Computed values

[r²SCAN] GaAlSb2 (space group P-4m2, tetragonal): unit cell volume = 116.9 Å³, number of formula units Z = 1
[optB86b-vdW] Pt5Zn4Ga (space group Cmmm, orthorhombic): cell volume V (Z = 2) = 287.6 Å³
[r²SCAN] MgAl2TiO6 (space group P1, triclinic): conventional cell volume = 395.6 Å³, number of formula units Z = 4
[MACE-MPA-0 (machine-learned potential)] CaNiSi2 (space group C2/m, monoclinic): unit-cell volume (8 atoms) = 138.6 Å³, volume per atom = 17.32 Å³
[SevenNet-l3i5 (machine-learned potential)] Au2Cu8Si (space group C2/m, monoclinic): volume of the conventional unit cell = 287.8 Å³, number of formula units Z = 2
[r2SCAN+rVV10] Cu4AuPO4 (space group P-1): volume of the conventional unit cell = 939.2 Å³, number of atoms in the cell = 80
[r²SCAN] LaRhBC (space group P4/nmm, tetragonal): unit cell volume (8 atoms) = 118.4 Å³
[rev-vdW-DF2] tetradymite-type Sb2Te2Se: conventional cell volume (hexagonal axes, 15 atoms) = 503.6 Å³
[GGA-PBEsol] WMoRh6 (space group P-6m2, hexagonal): unit cell volume = 110.6 Å³, number of formula units Z = 1
[HSE] tetragonal Heusler Rh2CoSb: unit-cell volume (8 atoms) = 117.3 Å³, volume per atom = 14.66 Å³
[r²SCAN] ordered Na0.5Li2.5Sb (space group R3m, rhombohedral): unit cell volume (hexagonal axes, 24 atoms) = 464.6 Å³
[r2SCAN+rVV10] PbO (space group I4/m): unit cell volume (16 atoms) = 358.9 Å³, volume per atom = 22.43 Å³
[PET-OMat-S (machine-learned potential)] Rb2BiCuCl6 (space group Fm-3m, cubic): unit cell volume = 1164 Å³, number of formula units Z = 4
[EAM (force field)] Fe9Pt2Co (space group P4/mmm, tetragonal): unit cell volume (12 atoms) = 138.3 Å³
[GGA-PBE] SbTaO4 (space group Pnna, orthorhombic): cell volume = 339.2 Å³, number of atoms in the cell = 24
[r²SCAN] Li4NiHfO6 (space group C2, monoclinic): conventional cell volume = 210.5 Å³, number of formula units Z = 2, volume per atom = 8.770 Å³
[r²SCAN] TiAu4Al3 (space group P4/mmm, tetragonal): conventional cell volume (Z = 1) = 130.1 Å³
[PET-OMAD-S (machine-learned potential)] BaCuSF (space group P4/nmm, tetragonal): volume of the unit cell (8 atoms) = 146.8 Å³
[GGA-PBE] Hf2ZrTi2N5 (space group Imm2, orthorhombic): volume of the unit cell (20 atoms) = 221.4 Å³
[r²SCAN] Ti8Cd3Cu (space group C2/m): conventional cell volume = 419.9 Å³, number of formula units Z = 2
[HSE06+D3] La2Te2S (space group R-3m): unit cell volume (hexagonal axes, Z = 3) = 534.3 Å³
[r²SCAN] La9YAl2N5 (space group P4/mmm, tetragonal): volume of the unit cell (17 atoms) = 401.0 Å³
[PET-MAD-S 1.6 (machine-learned potential)] RbKPdBr4 (space group Pmmm, orthorhombic): unit cell volume (7 atoms) = 250.3 Å³
[rVV10] Ga4TeSe3 (space group P3m1, trigonal): volume of the unit cell = 217.9 Å³, number of formula units Z = 1